DFT results

When K2TlLaF8 (space group P2/m) is calculated with DFT (r2SCAN), the unit cell volume (Z = 1) is 193.4 Å³ and the volume per atom is 16.12 Å³.

We ran PET-OMat-S (machine-learned potential) on V2CoNi3 (space group P4/mmm) and found that its cell volume V is 69.10 Å³ and its number of atoms in the cell is 6.

When LiEuTi2O6 (space group R3) is calculated with DFT (r2SCAN), the unit-cell volume (hexagonal axes) is 364.5 Å³ and the number of formula units Z is 3.

When ScTiGeN (space group P-3m1) is calculated with hybrid DFT (HSE06), the unit cell volume (8 atoms) is 111.3 Å³.

We ran rVV10 on NbCrS5 (space group P21/m) and found that its unit cell volume (Z = 2) is 268.8 Å³.

When Gd4Rh9Si5 (space group R-3m) is calculated with PBE+U, the volume of the unit cell (hexagonal axes, Z = 3) is 905.6 Å³.

When SiGe (space group P-6m2) is calculated with DFT (r2SCAN), the cell volume V is 171.2 Å³ and the number of formula units Z is 4.

We ran DFT (r2SCAN) on palladous sulfate (space group C2/c) and found that its volume of the conventional unit cell is 340.8 Å³ and its number of formula units Z is 4.